First-principles data

Sc3MoO6 (space group R-3) was studied in r²SCAN+U with the gap of HSE06, with independent particles, where its film k at 248 nm equals 0.16 and its n<sub>film</sub>(248 nm) equals 2.46.